First-principles data

crystal; symmetry; theory; result
Y8GeP3Te3; R-3m; r²SCAN+rVV10; "main component Vzz of the EFG tensor at Te -4.31 ×10²¹ V/m²; ηQ(Te) 0.25"
SrGeWO6; P312; r²SCAN; "main component Vzz of the EFG tensor at Sr -3.20 ×10²¹ V/m²; ηQ(Sr) 0.00; unsigned quadrupole coupling constant (QCC) of Sr 23.6 MHz; Sr NQR frequency ν_NQR (highest line) 3.93 MHz; main component Vzz of the EFG tensor at Ge -0.91 ×10²¹ V/m²; ηQ(Ge) 0.00"
Ta3Mo2Fe; P4/mmm; r²SCAN; "main component Vzz of the EFG tensor at Mo 2.23 ×10²¹ V/m²; ηQ(Mo) 0.00; unsigned quadrupole coupling constant (QCC) of Mo 1.19 MHz; Mo NQR frequency ν_NQR (highest line) 0.356 MHz; main component Vzz of the EFG tensor at Fe -2.30 ×10²¹ V/m²; ηQ(Fe) 0.00"
K3YPu2O9; C2; r²SCAN+U; "main component Vzz of the EFG tensor at Y -1.68 ×10²¹ V/m²; ηQ(Y) 0.67"
AcGaSe2; P21/m; r²SCAN+rVV10; "main component Vzz of the EFG tensor at Ga -13.6 ×10²¹ V/m²; ηQ(Ga) 0.11; unsigned quadrupole coupling constant (QCC) of Ga 56.1 MHz; Ga NQR frequency ν_NQR (highest line) 28.1 MHz; main component Vzz of the EFG tensor at Ac -4.38 ×10²¹ V/m²; ηQ(Ac) 0.36"
NiCoGaO4; P4122; r²SCAN+U; "main component Vzz of the EFG tensor at Ni -0.29 ×10²¹ V/m²; ηQ(Ni) 0.69; unsigned quadrupole coupling constant (QCC) of Ni 1.12 MHz; Ni NQR frequency ν_NQR (highest line) 0.602 MHz; main component Vzz of the EFG tensor at Co -1.47 ×10²¹ V/m²; ηQ(Co) 0.01"
FrPbI2Br; P4/mmm; r²SCAN+rVV10; "main component Vzz of the EFG tensor at Fr -0.73 ×10²¹ V/m²; ηQ(Fr) 0.00; main component Vzz of the EFG tensor at Pb 1.69 ×10²¹ V/m²; ηQ(Pb) 0.00; main component Vzz of the EFG tensor at I 30.7 ×10²¹ V/m²; ηQ(I) 0.06"
HfVAu4; P4/mmm; r²SCAN; "main component Vzz of the EFG tensor at Hf -7.62 ×10²¹ V/m²; ηQ(Hf) 0.01; unsigned quadrupole coupling constant (QCC) of Hf 621 MHz; Hf NQR frequency ν_NQR (highest line) 133 MHz; main component Vzz of the EFG tensor at V 1.43 ×10²¹ V/m²"
LaIrGa4; Cmcm; r²SCAN; "main component Vzz of the EFG tensor at La 7.84 ×10²¹ V/m²; ηQ(La) 0.18; unsigned quadrupole coupling constant (QCC) of La 39.1 MHz; La NQR frequency ν_NQR (highest line) 8.35 MHz"
NaIn(SeO3)2; Pnma; r²SCAN; "main component Vzz of the EFG tensor at Na -0.34 ×10²¹ V/m²; ηQ(Na) 0.33; unsigned quadrupole coupling constant (QCC) of Na 0.849 MHz; Na NQR frequency ν_NQR (highest line) 0.432 MHz; main component Vzz of the EFG tensor at In -2.72 ×10²¹ V/m²; ηQ(In) 0.58"
Ba3(SeO3)2Br2; C2/c; r²SCAN; "main component Vzz of the EFG tensor at Se -35.3 ×10²¹ V/m²; ηQ(Se) 0.14; main component Vzz of the EFG tensor at Br -3.94 ×10²¹ V/m²; ηQ(Br) 0.96; unsigned quadrupole coupling constant (QCC) of Br 29.4 MHz; Br NQR frequency ν_NQR (highest line) 16.8 MHz"
Sn(SCN)2; P-1; r²SCAN+rVV10; "main component Vzz of the EFG tensor at Sn -17.2 ×10²¹ V/m²; ηQ(Sn) 0.09"
CaNi2Sn; Pmma; r²SCAN; "main component Vzz of the EFG tensor at Ca 1.34 ×10²¹ V/m²; ηQ(Ca) 0.35; unsigned quadrupole coupling constant (QCC) of Ca 1.32 MHz; Ca NQR frequency ν_NQR (highest line) 0.280 MHz; main component Vzz of the EFG tensor at Sn 9.70 ×10²¹ V/m²; ηQ(Sn) 0.28"
SrAl4Se7; Pmn21; r²SCAN+rVV10; "main component Vzz of the EFG tensor at Sr -2.74 ×10²¹ V/m²; ηQ(Sr) 0.11; unsigned quadrupole coupling constant (QCC) of Sr 20.2 MHz; Sr NQR frequency ν_NQR (highest line) 3.37 MHz"
Ag5Se2F2; C2/m; r²SCAN; "main component Vzz of the EFG tensor at Se 9.98 ×10²¹ V/m²; ηQ(Se) 0.21; main component Vzz of the EFG tensor at F 6.69 ×10²¹ V/m²; ηQ(F) 0.01"
Ag2CuGaF6; P21/c; r²SCAN; "main component Vzz of the EFG tensor at Ga -1.51 ×10²¹ V/m²; ηQ(Ga) 0.30; unsigned quadrupole coupling constant (QCC) of Ga 6.24 MHz; Ga NQR frequency ν_NQR (highest line) 3.17 MHz"
Mo3Rh3Pd2; Immm; r²SCAN; "main component Vzz of the EFG tensor at Pd -1.80 ×10²¹ V/m²; ηQ(Pd) 0.96; unsigned quadrupole coupling constant (QCC) of Pd 28.8 MHz; Pd NQR frequency ν_NQR (highest line) 7.65 MHz"
CaCuTeO5; C2/c; r²SCAN+U; "main component Vzz of the EFG tensor at Ca 5.55 ×10²¹ V/m²; ηQ(Ca) 0.22; unsigned quadrupole coupling constant (QCC) of Ca 5.47 MHz; Ca NQR frequency ν_NQR (highest line) 1.17 MHz; main component Vzz of the EFG tensor at Cu -18.9 ×10²¹ V/m²; ηQ(Cu) 0.11"
SrAu2Si; Cmcm; r²SCAN; "main component Vzz of the EFG tensor at Sr 4.87 ×10²¹ V/m²; ηQ(Sr) 0.49; unsigned quadrupole coupling constant (QCC) of Sr 35.9 MHz; Sr NQR frequency ν_NQR (highest line) 5.87 MHz; main component Vzz of the EFG tensor at Si 1.98 ×10²¹ V/m²; ηQ(Si) 0.21"
InCr3S5; C2/m; r²SCAN; "main component Vzz of the EFG tensor at In -2.97 ×10²¹ V/m²; ηQ(In) 0.77; unsigned quadrupole coupling constant (QCC) of In 55.4 MHz; In NQR frequency ν_NQR (highest line) 8.78 MHz"
Na2LiVBr6; R3; r²SCAN+U+rVV10; "main component Vzz of the EFG tensor at Li 0.00 ×10²¹ V/m²; main component Vzz of the EFG tensor at V 7.03 ×10²¹ V/m²; ηQ(V) 0.00; unsigned quadrupole coupling constant (QCC) of V 8.84 MHz; V NQR frequency ν_NQR (highest line) 1.89 MHz"
K2(OH)Cl; P21/m; r²SCAN; "main component Vzz of the EFG tensor at O 14.4 ×10²¹ V/m²; ηQ(O) 0.06; unsigned quadrupole coupling constant (QCC) of O 8.91 MHz; O NQR frequency ν_NQR (highest line) 2.67 MHz; main component Vzz of the EFG tensor at H 4.61 ×10²¹ V/m²; ηQ(H) 0.01"
Fe2Ni8As; C2/m; r²SCAN; "main component Vzz of the EFG tensor at Fe 0.84 ×10²¹ V/m²; ηQ(Fe) 0.90; main component Vzz of the EFG tensor at As 1.98 ×10²¹ V/m²; ηQ(As) 0.50; unsigned quadrupole coupling constant (QCC) of As 14.9 MHz; As NQR frequency ν_NQR (highest line) 7.77 MHz"
Mg4AuBi; P4/mmm; r²SCAN; "main component Vzz of the EFG tensor at Mg -1.09 ×10²¹ V/m²; ηQ(Mg) 0.81; unsigned quadrupole coupling constant (QCC) of Mg 5.27 MHz; Mg NQR frequency ν_NQR (highest line) 1.44 MHz; main component Vzz of the EFG tensor at Bi 16.6 ×10²¹ V/m²; ηQ(Bi) 0.00"
VMoCoPt; Pmmm; r²SCAN; "main component Vzz of the EFG tensor at V 2.45 ×10²¹ V/m²; ηQ(V) 0.54; unsigned quadrupole coupling constant (QCC) of V 3.09 MHz; V NQR frequency ν_NQR (highest line) 0.641 MHz; main component Vzz of the EFG tensor at Mo -1.55 ×10²¹ V/m²"
Ac2O2Se; P-3m1; r²SCAN; "main component Vzz of the EFG tensor at Se 4.28 ×10²¹ V/m²; ηQ(Se) 0.00"
CsTlHgTe2; P2/c; r²SCAN+rVV10; "main component Vzz of the EFG tensor at Cs 1.75 ×10²¹ V/m²; ηQ(Cs) 0.58; unsigned quadrupole coupling constant (QCC) of Cs 0.145 MHz; Cs NQR frequency ν_NQR (highest line) 0.030 MHz; main component Vzz of the EFG tensor at Tl 19.9 ×10²¹ V/m²; ηQ(Tl) 0.34"
MgAg3Zn; C2/c; r²SCAN; "main component Vzz of the EFG tensor at Mg 0.21 ×10²¹ V/m²; ηQ(Mg) 0.33; unsigned quadrupole coupling constant (QCC) of Mg 0.990 MHz; Mg NQR frequency ν_NQR (highest line) 0.291 MHz; main component Vzz of the EFG tensor at Zn 0.80 ×10²¹ V/m²; ηQ(Zn) 0.39"
Na2Sr3ThS6; C2/m; r²SCAN+rVV10; "main component Vzz of the EFG tensor at Na 0.168 ×10²¹ V/m²; ηQ(Na) 0.26; unsigned quadrupole coupling constant (QCC) of Na 0.422 MHz; Na NQR frequency ν_NQR (highest line) 0.213 MHz; main component Vzz of the EFG tensor at Th -3.18 ×10²¹ V/m²; ηQ(Th) 0.61"
SrRhAtO6; P312; r²SCAN; "main component Vzz of the EFG tensor at Sr -5.25 ×10²¹ V/m²; ηQ(Sr) 0.00; unsigned quadrupole coupling constant (QCC) of Sr 38.8 MHz; Sr NQR frequency ν_NQR (highest line) 6.46 MHz; main component Vzz of the EFG tensor at Rh 0.97 ×10²¹ V/m²; ηQ(Rh) 0.00"
MgCo6Ge6; P6/mmm; r²SCAN; "main component Vzz of the EFG tensor at Mg -1.10 ×10²¹ V/m²; ηQ(Mg) 0.00; unsigned quadrupole coupling constant (QCC) of Mg 5.27 MHz; Mg NQR frequency ν_NQR (highest line) 1.58 MHz; main component Vzz of the EFG tensor at Co -2.51 ×10²¹ V/m²; ηQ(Co) 0.63"
Li3PuTi2Se6; C2/m; r²SCAN; "main component Vzz of the EFG tensor at Ti 5.09 ×10²¹ V/m²; ηQ(Ti) 0.04; unsigned quadrupole coupling constant (QCC) of Ti 30.4 MHz; Ti NQR frequency ν_NQR (highest line) 6.52 MHz"